formula, space group, functional, result
ordered Ga0.5Al0.5N, P3m1, PBEsol+D3, cell volume (4 atoms) 43.57 Å³
YNi4SnAl2, R-3m, DFT (LDA), "volume of the conventional unit cell (hexagonal axes, 24 atoms) 353.9 Å³"
Ni2Cu3, C2/m, EAM (force field), unit-cell volume 115.7 Å³; number of formula units Z 2
YCuInGa4, P4/mmm, DFT-PBEsol, volume of the conventional unit cell 129.4 Å³; number of atoms in the cell 7
Ni3Ga2Al, P-3m1, DFT (r2SCAN), unit cell volume 71.09 Å³; number of formula units Z 1
zinc-blende ZnSe, F-43m, PBE+D3(BJ), unit-cell volume 180.9 Å³; number of atoms in the cell 8; volume per atom 22.62 Å³
ZrAl2Si, I4/mmm, HISS+SOC, conventional cell volume (Z = 2) 131.9 Å³
SnCl4, P21/c, r2SCAN+rVV10, volume of the conventional unit cell (Z = 4) 596.2 Å³
RhCo2Ni, Pmm2, vdW-DF-C09, unit cell volume 45.71 Å³; number of formula units Z 1
Gd3V2B10, P6/mmm, DFT-PBE, volume of the unit cell (Z = 1) 154.2 Å³; volume per atom 10.28 Å³
K2MoO4, Fd-3m, r2SCAN+U+rVV10, volume of the unit cell (56 atoms) 958.2 Å³
PtZn2Cu, Cmmm, hybrid DFT (HSE06), unit cell volume 110.5 Å³; number of formula units Z 2; volume per atom 13.81 Å³